r2SCAN+rVV10 run on a-Si0.8Na0.15Zn0.05O1.725 (remark: a learned potential made the glass) finished: mass density ρm = 2.42 g cm⁻³
r2SCAN meta-GGA run on monoclinic Fe2Pd8Sb (iron palladium antimonide) [C2/m] (remark: metallic, and in good metals electrons carry most of the heat) finished: Pugh ratio (K/G) = 3.54, longitudinal speed of sound = 4.59 km/s, speed of sound (transverse waves) = 2.08 km/s, vm = 2.34 km/s, θD = 282 K, κL,min = 0.80 W/(m K)
r2SCAN meta-GGA run on tetragonal intermetallic CoNiZn2 [I4/mmm] finished: imaginary part of the interband dielectric function at 0.5 eV = 48, imaginary part of the interband dielectric function at 0.75 eV = 45, imaginary part of the interband dielectric function at 1 eV = 47, imaginary part of the interband dielectric function at 1.25 eV = 47, imaginary part of the interband dielectric function at 1.5 eV = 32, imaginary part of the interband dielectric function at 2 eV = 18
r2SCAN meta-GGA run on cubic intermetallic CaYMgZn [F-43m] finished: average volume per atom = 25.9 Å³/atom
r2SCAN meta-GGA run on monoclinic PrPt8P2 (praseodymium platinum phosphide) [C2/m] finished: shear modulus = 56 GPa, Young's modulus (Y) = 153 GPa
r2SCAN meta-GGA run on orthorhombic Ca2MgP2 (calcium magnesium phosphide) [Cmc21] finished: ωLO,max = 407 cm⁻¹
r2SCAN with spin–orbit coupling run on zinc-blende beryllium selenide [F-43m], holes finished: peak τ-scaled power factor σS²/τ at 600 K under the constraint abs(S) ≥ 100 μV K⁻¹ = 26 ×10¹⁰ W/(m K² s)
r2SCAN meta-GGA run on tetragonal intermetallic HfNiCu [I4mm] finished: hafnium 5d density of states at the Fermi energy per eV per hafnium atom = 0.46, nickel 3d density of states at the Fermi energy per eV per nickel atom = 0.29, copper 3d density of states at the Fermi energy per eV per copper atom = 0.037
r2SCAN with HSE06 band edges run on tetragonal ZnBeSe2 (zinc beryllium selenide) [I-42d], antisite Zn on the Se sublattice (Zn_{Se}), under the most favorable growth conditions for the defect finished: E_form at the VBM (q = -4) = 16.91 eV
r2SCAN meta-GGA run on tetragonal K2TeBr4I2 [I4/mmm] finished: average volume per atom = 38.0 Å³/atom
r2SCAN meta-GGA run on Y2Pd4InAl [P-3m1] finished: DOS at the Fermi level = 0.54 per eV per atom
HSE06 with spin–orbit coupling run on tetragonal SrTe3O8 [P42/m], conduction-band electrons finished: peak thermoelectric power factor per relaxation time at 300 K = 11 ×10¹⁰ W/(m K² s), peak thermoelectric power factor per relaxation time at 600 K = 31 ×10¹⁰ W/(m K² s), peak thermoelectric power factor per relaxation time at 900 K = 52 ×10¹⁰ W/(m K² s)
TASK run on Fe2Pd3Ni3 [Pm], +1.5% biaxial strain in the (001) plane, other dimensions held finished: net magnetization = 1.17 μB/atom
PET-OMat-S (machine-learned potential) run on orthorhombic BaGe3S4 [Cmmm] finished: average volume per atom = 23.7 Å³/atom
r2SCAN meta-GGA run on Ta4GeC2P [P-6m2] finished: imaginary part of the interband dielectric function at 0.5 eV = 51, imaginary part of the interband dielectric function at 0.75 eV = 30, imaginary part of the interband dielectric function at 1 eV = 35, imaginary part of the interband dielectric function at 1.25 eV = 38, imaginary part of the interband dielectric function at 1.5 eV = 30, imaginary part of the interband dielectric function at 2 eV = 24
r2SCAN+rVV10 run on Re(0001) deposited on HfSiO4(100) (remark: this method failed a lab check: a work of adhesion's change between two substrates) finished: interfacial cleavage energy = 1.12 J/m², effective work of adhesion min(W_sep, 2γ_metal) = 1.12 J/m², Young–Dupré contact angle = 131 deg